R3m Sb2TeSe2(0001) on R-3m B(01-12) by r²SCAN+rVV10 -> work of separation (WoS) 2.25 J m⁻², minimum atom–atom distance between film and substrate 2.24 angstrom
P4/nmm BiOCl(001) grown on P21/m Bi2In4S9(001), coincidence cell 2 by r²SCAN+rVV10 -> work of separation (WoS) 0.310 J m⁻², minimum atom–atom distance between film and substrate 2.98 angstrom, interfacial dipole shift -0.289 eV
P63mc PbI2(0001) [4H polytype] on P-3m1 La2O2S(0001) by r²SCAN+rVV10 -> work of separation (WoS) 0.240 J m⁻², minimum atom–atom distance between film and substrate 3.33 angstrom, interfacial dipole shift 0.0617 eV
Pmmn Cu3Sn(100) grown on Pnma SnSe(100) by r²SCAN+rVV10 (remark: this method failed a lab check: work of separation) -> work of separation (WoS) 0.70 J m⁻²
Ca(111) on Mo2C(101) (ζ-Fe2N structure) by r²SCAN+rVV10 -> interfacial cleavage energy 2.42 J m⁻², adhesion energy W_ad (capped at twice the metal's surface energy) 1.12 J m⁻², wetting angle θ 0 °, separation between the metal and substrate slabs 1.95 angstrom
Fm-3m Au(100) grown on P4/nmm SnO(001) by r²SCAN+rVV10 (remark: this method failed a lab check: work of separation) -> work of separation (WoS) 1.17 J m⁻²
R-3m Bi4Se3(0001) on I4/mcm Zr2Si(211) by r²SCAN+rVV10 -> work of separation (WoS) 2.08 J m⁻², minimum atom–atom distance between film and substrate 2.44 angstrom, Φ(Bi4Se3) − Φ(Zr2Si) 0.59 eV
R3m InSe(0001) grown on Fmmm Cs2P3(111) by r²SCAN+rVV10 -> work of separation (WoS) 0.269 J m⁻², minimum atom–atom distance between film and substrate 3.61 angstrom, interfacial dipole shift 1.75 eV
R-3c Cr2O3(01-12) grown on I-42d CuInSe2(101) by r²SCAN+rVV10 -> work of separation (WoS) 0.672 J m⁻², minimum atom–atom distance between film and substrate 2.14 angstrom, interfacial dipole shift -0.449 eV
Fm-3m Ni(111) on P6/mmm YGa2(0001) by r²SCAN+rVV10 -> work of separation (WoS) 3.57 J m⁻², minimum atom–atom distance between film and substrate 2.48 angstrom, Φ(Ni) − Φ(YGa2) 0.712 eV
P63/mmc Ru(0001) grown on Pnma GdGaO3(110) by r²SCAN+rVV10 (remark: this method failed a lab check: work of separation) -> work of separation (WoS) 1.54 J m⁻²
P42/mnm TaO2(100) on I4/mmm TiAl3(101) by r²SCAN+rVV10 -> work of separation (WoS) 2.12 J m⁻², minimum atom–atom distance between film and substrate 1.78 angstrom, Φ(TaO2) − Φ(TiAl3) 0.27 eV
Ca(001)/W-terminated tungsten carbide-type WC(0001) interface by r²SCAN+rVV10 -> interfacial cleavage energy 1.96 J m⁻², adhesion energy W_ad (capped at twice the metal's surface energy) 1.10 J m⁻², wetting angle θ 0 °, separation between the metal and substrate slabs 2.80 angstrom
P4/nmm LaCuOS(001) grown on Pbca ZnSb(100) by r²SCAN+rVV10 -> work of separation (WoS) 0.949 J m⁻², minimum atom–atom distance between film and substrate 2.48 angstrom, interfacial dipole shift -0.141 eV
Zr(0001)/A-type sesquioxide-type La2O3(0001) interface by r²SCAN+rVV10 (remark: this method failed a lab check: a work of adhesion's change between two substrates) -> interfacial cleavage energy 1.71 J m⁻², adhesion energy W_ad (capped at twice the metal's surface energy) 1.71 J m⁻², wetting angle θ 97.1 °
Rh(001) on Ru-ended RuSi(111) (caesium chloride structure) by r²SCAN+rVV10 (remark: this method failed its lab check) -> interfacial cleavage energy 4.15 J m⁻², adhesion energy W_ad (capped at twice the metal's surface energy) 4.15 J m⁻², wetting angle θ 70 °
R3c LiTaO3(11-20) grown on R3c LiNbO3(11-20) by r²SCAN+rVV10 -> work of separation (WoS) 3.11 J m⁻², minimum atom–atom distance between film and substrate 2.01 angstrom, interfacial dipole shift 0.03 eV
P213 CoSi(100) on Pmmn Ag3Sn(001), fit 2 by r²SCAN+rVV10 -> work of separation (WoS) 1.99 J m⁻², minimum atom–atom distance between film and substrate 2.47 angstrom, Φ(CoSi) − Φ(Ag3Sn) 0.205 eV
Fm-3m Na2O(111) grown on Pnma SrGd2O4(100), coincidence cell 2 by r²SCAN+rVV10 -> work of separation (WoS) 0.979 J m⁻², minimum atom–atom distance between film and substrate 2.17 angstrom, interfacial dipole shift -0.938 eV
Fm-3m Pt(110) grown on Fd-3m MgSc2S4(110) by r²SCAN+rVV10 (remark: this method failed a lab check: work of separation) -> work of separation (WoS) 2.19 J m⁻²
P-3m1 SrMg2As2(10-11) grown on I222 Ag2BaSnS4(010) by r²SCAN+rVV10 -> work of separation (WoS) 0.40 J m⁻², minimum atom–atom distance between film and substrate 2.55 angstrom, interfacial dipole shift -0.36 eV
P2/c GdTaO4(001) grown on Fd-3m Si(110) by r²SCAN+rVV10 -> work of separation (WoS) 1.21 J m⁻², minimum atom–atom distance between film and substrate 1.69 angstrom, interfacial dipole shift -0.55 eV
P-62m Pd2Si(11-21) grown on Fddd TiSi2(010) by r²SCAN+rVV10 -> work of separation (WoS) 2.86 J m⁻², minimum atom–atom distance between film and substrate 2.32 angstrom, Φ(Pd2Si) − Φ(TiSi2) 0.738 eV
Fm-3m HoS(100) grown on Pnma Sb2S3(100) by r²SCAN+rVV10 (remark: this method failed a lab check: work of separation) -> work of separation (WoS) 1.04 J m⁻²
Sb(0001) on V-ended SrVO3(001) (cubic perovskite structure) by r²SCAN+rVV10 -> interfacial cleavage energy 0.54 J m⁻², adhesion energy W_ad (capped at twice the metal's surface energy) 0.54 J m⁻², wetting angle θ 37 °, separation between the metal and substrate slabs 2.77 angstrom
Fm-3m Pd(100) grown on Ia-3 La2O3(110) by r²SCAN+rVV10 (remark: this method failed a lab check: work of separation) -> work of separation (WoS) 1.34 J m⁻²
P63/mmc MoS2(0001) grown on Cmc21 SrBi2Ta2O9(110) by r²SCAN+rVV10 -> work of separation (WoS) 0.325 J m⁻², minimum atom–atom distance between film and substrate 2.79 angstrom, interfacial dipole shift -0.144 eV
I41/amd ZrSiO4(100) on P63/mmc WSe2(0001) by r²SCAN+rVV10 -> work of separation (WoS) 0.37 J m⁻², minimum atom–atom distance between film and substrate 3.04 angstrom, interfacial dipole shift 0.13 eV
P41212 SiO2(001) grown on R-3m MgCN2(01-12) by r²SCAN+rVV10 -> work of separation (WoS) 1.54 J m⁻², minimum atom–atom distance between film and substrate 1.79 angstrom, interfacial dipole shift 3.77 eV
P-62m TaN(10-10) grown on I41/a BaAu2O4(110) by r²SCAN+rVV10 (remark: this method failed a lab check: work of separation) -> work of separation (WoS) 5.02 J m⁻²
Pm-3m NiAl(110) grown on C2/c V2Se9(110) by r²SCAN+rVV10 (remark: this method failed a lab check: work of separation) -> work of separation (WoS) 1.14 J m⁻²
P-3m1 Co2AlSi2(11-20) on P42/mnm MgF2(110) by r²SCAN+rVV10 (remark: this method failed a lab check: work of separation) -> work of separation (WoS) 0.64 J m⁻²